crystal & symmetry & functional & result \\
\hline
CuBa$_{2}$SbI$_{2}$ & #160 & r2SCAN+rVV10 & conventional cell volume (hexagonal axes) 692.8 Å³; number of formula units Z 3 \\
ZrAsF & #62 & r2SCAN+rVV10 & conventional cell volume 193.7 Å³; number of atoms in the cell 12 \\
chalcopyrite AlAgSe$_{2}$ & #122 & HSE06 & conventional cell volume 396.8 Å³; number of atoms in the cell 16; volume per atom 24.80 Å³ \\
Cu & #63 & EAM (force field) & conventional cell volume (4 atoms) 49.55 Å³ \\
wurtzite BSb & - & r2SCAN-L & conventional cell volume 72.40 Å³; number of atoms in the cell 4 \\
Pt2Pb7Sn & Cm & PET-OMAD-S (machine-learned potential) & conventional cell volume 529.0 Å³; number of formula units Z 2; volume per atom 26.45 Å³ \\
MnCu6Ge2 & C2/m & r2SCAN & conventional cell volume (Z = 2) 241.6 Å³ \\
AuNaCs$_{2}$O & #123 & PBEsol+D3 & conventional cell volume (5 atoms) 147.2 Å³; volume per atom 29.45 Å³ \\
SnCa$_{2}$Ba & #63 & r2SCAN & conventional cell volume 640.4 Å³; number of formula units Z 4 \\
MoLa$_{2}$Te$_{3}$O$_{12}$ & #62 & r2SCAN & conventional cell volume (72 atoms) 1179 Å³ \\
CdAuLaGe$_{2}$ & #119 & r2SCAN & conventional cell volume (Z = 2) 217.9 Å³; volume per atom 21.79 Å³ \\
rutile-type NiF$_{2}$ & - & PBEsol & conventional cell volume (Z = 2) 65.43 Å³ \\